{"compound": "trigonal HfMoNb", "space_group": "P3m1, trigonal", "method": "DFT-r2SCAN", "crystal density [g/cm^3]": 11.15, "nearest-neighbor distance averaged over all atoms [Å]": 2.787, "a-axis length [Å]": 4.585, "c-axis lattice parameter [Å]": 3.005, "minimum Mo–neighbor distance d_min [Å]": 2.765}
{"compound": "Y2Co2Se5", "space_group": "C2/c", "method": "r2SCAN+rVV10", "crystal density [g/cm^3]": 5.01, "E_compound − E_competing phases [meV per atom]": 104, "cohesive energy of the solid [eV/atom]": 4.82}
{"compound": "orthorhombic Rh5Si2Ge", "space_group": "Pbam, orthorhombic", "method": "DFT-r2SCAN", "crystal density [g/cm^3]": 9.794, "nearest-neighbor distance averaged over all atoms [Å]": 2.382, "a-axis length [Å]": 5.391, "b-axis length [Å]": 10.45, "c-axis lattice parameter [Å]": 3.872, "mean interatomic distance between silicon and its 6 nearest neighbouring atoms [Å]": 2.459}
{"compound": "amorphous Zr67La28Ti5", "method": "DFT-r2SCAN", "remark": "a learned potential made the glass", "mass per unit volume [g/cm^3]": 6.415, "mean coordination": 12.1, "avg. bond length [Å]": 3.338, "energy of formation ΔEf [eV/atom]": 0.181}